DFT results

crystal & symmetry & theory & minimum Os–O interatomic distance [angstrom] & minimum K–O interatomic distance [angstrom] & minimum Rb–O interatomic distance [angstrom] \\
\hline
Rb₂K₃OsO₆ & C2/m, #12 & r²SCAN & 1.86 & 2.60 & 2.77 \\